Ti8Al4CN3 (space group P-3m1) was studied in optB88-vdW, where its DOS within ~0.4 eV of EF equals 0.451 states/eV per atom.